According to PBEsol+D3, magnesium bismuth oxide (MgBi$_2$O$_6$) in P$\bar{3}$1m has a bulk modulus of 108 GPa.
At the r2SCAN meta-GGA level, the Tm/AlSb (001) contact shows an interface energy of -1.73 J/m².
At the r2SCAN meta-GGA level, La$_3$Ni intermetallic in Pnma shows an interband ε2 (0.5 eV) of 108, an interband ε2 (0.75 eV) of 76, an interband ε2 (1 eV) of 52, an interband ε2 (1.25 eV) of 39, an interband ε2 (1.5 eV) of 29 and an interband ε2 (2 eV) of 22.
At the r2SCAN meta-GGA level, NaNiIO$_6$ in P312 (remark: signs depend on the cell's orientation) shows an ions' part of the Pockels coefficient (r22) of 0.75 pm/V and an ions' part of the Pockels coefficient (r41) of 0.05 pm/V.